Calculated properties

r²SCAN gives As4Hf3NiPd3 [Pm] an rms vibrational amplitude of Pd in the a direction at 298 K of 0.088 Å, an RMS atomic displacement (Pd, b axis, 298 K) of 0.085 Å, a root mean square atomic displacement (Pd, ∥ c, 298 K) of 0.079 Å, an rms vibrational amplitude of As in the a direction at 298 K of 0.075 Å, an RMS atomic displacement (As, b axis, 298 K) of 0.073 Å and a root mean square atomic displacement (As, ∥ c, 298 K) of 0.075 Å.
r2SCAN+rVV10 gives As4BaSr2 [Fdd2] an rms vibrational amplitude of As in the a direction at 298 K of 0.111 Å, an RMS atomic displacement (As, b axis, 298 K) of 0.104 Å and a root mean square atomic displacement (As, ∥ c, 298 K) of 0.105 Å.
r2SCAN+rVV10 predicts that BiCs2SbSr2 [P4mm] has a root mean square atomic displacement (Sb, ∥ c, 298 K) of 0.142 Å and a 298 K rms displacement ⟨u_⊥c²⟩^(1/2) of antimony atoms of 0.138 Å.
r²SCAN gives SSe3Zn4 [R3m] a root mean square atomic displacement (Zn, ∥ c, 298 K) of 0.110 Å, a 298 K rms displacement ⟨u_⊥c²⟩^(1/2) of zinc atoms of 0.111 Å, a root mean square atomic displacement (Se, ∥ c, 298 K) of 0.095 Å, a 298 K rms displacement ⟨u_⊥c²⟩^(1/2) of selenium atoms of 0.096 Å, a root mean square atomic displacement (S, ∥ c, 298 K) of 0.094 Å and a 298 K rms displacement ⟨u_⊥c²⟩^(1/2) of sulfur atoms of 0.093 Å.
r²SCAN predicts that CoPS [Pbca] has an rms vibrational amplitude of Co in the a direction at 298 K of 0.051 Å, an RMS atomic displacement (Co, b axis, 298 K) of 0.052 Å, a root mean square atomic displacement (Co, ∥ c, 298 K) of 0.052 Å, an rms vibrational amplitude of P in the a direction at 298 K of 0.056 Å, an RMS atomic displacement (P, b axis, 298 K) of 0.058 Å and a root mean square atomic displacement (P, ∥ c, 298 K) of 0.056 Å.
r²SCAN predicts that CaZnP [C2/m] has an rms vibrational amplitude of Ca in the a direction at 298 K of 0.086 Å, an RMS atomic displacement (Ca, b axis, 298 K) of 0.100 Å, a root mean square atomic displacement (Ca, ∥ c, 298 K) of 0.108 Å, an rms vibrational amplitude of Zn in the a direction at 298 K of 0.090 Å, an RMS atomic displacement (Zn, b axis, 298 K) of 0.101 Å and a root mean square atomic displacement (Zn, ∥ c, 298 K) of 0.101 Å.
r2SCAN+rVV10 gives Br3CsMg [P63/mmc] a root mean square atomic displacement (Cs, ∥ c, 298 K) of 0.210 Å, a 298 K rms displacement ⟨u_⊥c²⟩^(1/2) of cesium atoms of 0.163 Å, a root mean square atomic displacement (Mg, ∥ c, 298 K) of 0.133 Å, a 298 K rms displacement ⟨u_⊥c²⟩^(1/2) of magnesium atoms of 0.144 Å, a root mean square atomic displacement (Br, ∥ c, 298 K) of 0.154 Å and a 298 K rms displacement ⟨u_⊥c²⟩^(1/2) of bromine atoms of 0.145 Å.
r2SCAN+rVV10 gives CrMoS4 [P-6m2] a root mean square atomic displacement (Cr, ∥ c, 298 K) of 0.095 Å, a 298 K rms displacement ⟨u_⊥c²⟩^(1/2) of chromium atoms of 0.071 Å, a root mean square atomic displacement (Mo, ∥ c, 298 K) of 0.086 Å, a 298 K rms displacement ⟨u_⊥c²⟩^(1/2) of molybdenum atoms of 0.057 Å, a root mean square atomic displacement (S, ∥ c, 298 K) of 0.092 Å and a 298 K rms displacement ⟨u_⊥c²⟩^(1/2) of sulfur atoms of 0.078 Å.
r2SCAN+rVV10 predicts that F5Ta [C2/m] has an rms vibrational amplitude of Ta in the a direction at 298 K of 0.108 Å, an RMS atomic displacement (Ta, b axis, 298 K) of 0.103 Å, a root mean square atomic displacement (Ta, ∥ c, 298 K) of 0.115 Å, an rms vibrational amplitude of F in the a direction at 298 K of 0.144 Å, an RMS atomic displacement (F, b axis, 298 K) of 0.142 Å and a root mean square atomic displacement (F, ∥ c, 298 K) of 0.145 Å.
r2SCAN+rVV10 gives AlScSe3 [Pnma] an rms vibrational amplitude of Sc in the a direction at 298 K of 0.115 Å, an RMS atomic displacement (Sc, b axis, 298 K) of 0.093 Å, a root mean square atomic displacement (Sc, ∥ c, 298 K) of 0.108 Å, an rms vibrational amplitude of Al in the a direction at 298 K of 0.118 Å, an RMS atomic displacement (Al, b axis, 298 K) of 0.099 Å and a root mean square atomic displacement (Al, ∥ c, 298 K) of 0.112 Å.
r²SCAN gives BaCr2O8Zn [R-3] a root mean square atomic displacement (O, ∥ c, 298 K) of 0.115 Å and a 298 K rms displacement ⟨u_⊥c²⟩^(1/2) of oxygen atoms of 0.106 Å.
r2SCAN+rVV10 predicts that Ba5Se4Te [Immm] has an rms vibrational amplitude of Se in the a direction at 298 K of 0.106 Å, an RMS atomic displacement (Se, b axis, 298 K) of 0.113 Å and a root mean square atomic displacement (Se, ∥ c, 298 K) of 0.108 Å.